| crystal | space group | theory | remark | result |
|---|---|---|---|---|
| PtTiGe | P-6m2 | SevenNet-0 (machine-learned potential) | - | conventional cell volume 46.48 Å³; number of formula units Z 1 |
| GaInAsBi | P3m1 | DFT-LDA | - | conventional cell volume (12 atoms) 348.6 Å³ |
| LiRuSc2 | Fm-3m | HSE | - | unit-cell volume 276.0 Å³; number of formula units Z 4 |
| PtScMgSi | P63mc | MACE-MPA-0 (machine-learned potential) | - | unit cell volume (Z = 2) 139.7 Å³ |
| Cu2CdO3 | I-4m2 | MACE-MPA-0 (machine-learned potential) | doubtful: it relaxed to a cell whose proportions differ from the given one's by over 8% | unit-cell volume (Z = 2) 156.2 Å³ |
| AuAgCF6 | P63mc | r²SCAN+rVV10 | - | unit cell volume 280.6 Å³; number of formula units Z 2 |
| Sn2AuNi3 | P-3m1 | MS0 | - | volume of the unit cell 86.41 Å³; number of formula units Z 1; volume per atom 14.40 Å³ |
| C9H4IN3S2 | P21/c | r²SCAN+D3(BJ) | - | unit cell volume (Z = 4) 1036 Å³ |
| As2GaN3 | P3m1 | GGA-PBEsol | - | unit cell volume 94.15 Å³; number of formula units Z 1 |
| Ga3IrHf2 | R-3m | GGA-PBEsol | - | cell volume (hexagonal axes) 290.7 Å³; number of atoms in the cell 18 |
| CaB2F8 | P21 | r²SCAN | - | volume of the conventional unit cell (Z = 2) 286.7 Å³ |
| PbTl4Te3 | I4/mcm | r²SCAN | - | volume of the unit cell 1069 Å³; number of formula units Z 4 |
| Sc2Pt6B | R-3m | r²SCAN | - | volume of the unit cell (hexagonal axes) 411.2 Å³; number of atoms in the cell 27 |
| ordered Nb0.5Ta0.5Mo | Cmmm | PET-OMat-S (machine-learned potential) | - | conventional cell volume (8 atoms) 135.3 Å³ |
| SbSCl | Pnma | HSE06+D3 | - | unit-cell volume (Z = 4) 287.3 Å³ |
| AlCu2 | Fm-3m | optB88-vdW | - | unit cell volume (12 atoms) 182.4 Å³ |